Compound	Space group	Theory	Unit cell volume [Å³]	Number of atoms in the cell
CrPd<sub>9</sub>Zn<sub>2</sub>	P4/mmm, no. 123	r²SCAN	175.1	12